At the BEEF-vdW level, Sr4CuAg3Zn2 (Cm) shows a cell volume (20 atoms) of 561.9 Å³.

At the DFT-r2SCAN level, CaAl4O7 (C2/c) shows a unit cell volume (Z = 4) of 596.2 Å³.

At the DFT-r2SCAN level, CuAu-I ordered Ga0.5In0.5As (No. 115) shows a cell volume V (4 atoms) of 102.1 Å³.

According to PET-OMat-S (machine-learned potential), monoclinic Pd2TeSe3 (No. 4) has a cell volume of 261.4 Å³ and a number of formula units Z of 2.

At the DFT-r2SCAN level, tetragonal MgYAu2 (No. 123) shows a volume of the unit cell (4 atoms) of 81.22 Å³ and a volume per atom of 20.30 Å³.

According to rev-vdW-DF2, In4C2Ge (R3m) has a cell volume (hexagonal axes, Z = 3) of 435.7 Å³.

According to DFT-r2SCAN, orthorhombic Sr6Ni3O11 (No. 71) has a unit cell volume (Z = 2) of 531.2 Å³.

At the DFT-r2SCAN level, tetragonal MgBeSn2P4 (No. 82) shows a unit cell volume (16 atoms) of 357.3 Å³.

At the EAM (force field) level, L12 Fe3Al shows a unit cell volume (Z = 1) of 53.44 Å³.

At the DFT-r2SCAN level, SrPdSe (F-43m) shows a cell volume V of 292.7 Å³ and a number of formula units Z of 4.

According to DFT-PBE, rhombohedral Cd7S2Se5 (No. 160) has a conventional cell volume (hexagonal axes) of 1206 Å³ and a number of atoms in the cell of 42.

According to DFT (LDA), ZrVI6 (P-31m) (remark: not the ground state) has a volume of the conventional unit cell (8 atoms) of 268.0 Å³.